DFT results

formula & space group & theory & result \\
\hline
Cs2MgSiS4 & Fddd & r²SCAN+rVV10 & hull distance 27 meV/atom; E$_{coh}$ per atom 3.98 eV atom⁻¹; theoretical density 3.03 g/cm^3 \\
epsilon-VO$_5$P & Cc & DFT (r2SCAN) & hull distance 0.0 meV/atom; E$_{coh}$ per atom 5.61 eV atom⁻¹; theoretical density 3.29 g/cm^3 \\
triclinic Pu$_3$BiK$_4$O$_{12}$ & P$\bar{1}$ & r²SCAN+U & hull distance 33 meV/atom; theoretical density 6.81 g/cm^3 \\
orthorhombic Nb$_3$GaO$_9$ & Pmc2$_1$ & DFT (r2SCAN) & hull distance 90 meV/atom; E$_{coh}$ per atom 6.32 eV atom⁻¹; theoretical density 5.21 g/cm^3 \\
monoclinic InAgK$_2$Cl$_6$ & P2$_1$/c & r²SCAN+rVV10 & hull distance 0.0 meV/atom; E$_{coh}$ per atom 3.23 eV atom⁻¹; theoretical density 3.29 g/cm^3 \\
monoclinic Na$_3$SbF$_6$ & P2$_1$/c & DFT (r2SCAN) & hull distance 91 meV/atom; E$_{coh}$ per atom 3.82 eV atom⁻¹; theoretical density 3.56 g/cm^3; SOC-corrected formation energy -2.713 eV atom⁻¹ \\
orthorhombic SrLi$_2$AsH & Cmcm & DFT (r2SCAN) & hull distance 25 meV/atom; E$_{coh}$ per atom 2.92 eV atom⁻¹; theoretical density 3.42 g/cm^3 \\
Rb5KO3 & P2/m & r²SCAN+rVV10 & hull distance 7 meV/atom; E$_{coh}$ per atom 2.65 eV atom⁻¹; theoretical density 3.90 g/cm^3 \\
monoclinic Li$_3$Cm(BO$_3$)$_2$ & P2$_1$/c & DFT (r2SCAN) & hull distance 0.0 meV/atom; E$_{coh}$ per atom 5.91 eV atom⁻¹; theoretical density 4.98 g/cm^3; total magnetization 0.00 μB per formula unit; SOC-corrected formation energy -2.740 eV atom⁻¹ \\
tetragonal WZrCdO$_6$ & P4$_2$nm & DFT (r2SCAN) & hull distance 86 meV/atom; E$_{coh}$ per atom 6.08 eV atom⁻¹; theoretical density 7.05 g/cm^3; SOC-corrected formation energy -2.539 eV atom⁻¹ \\
trigonal Ce$_2$KI$_6$ & P$\bar{3}$1m & r²SCAN+U & hull distance 18 meV/atom; theoretical density 3.99 g/cm^3 \\
tetragonal SnMgAg$_2$Te$_4$ & I$\bar{4}$ & r²SCAN+rVV10 & hull distance 35 meV/atom; E$_{coh}$ per atom 3.05 eV atom⁻¹; theoretical density 5.46 g/cm^3; SOC-corrected formation energy -0.341 eV atom⁻¹ \\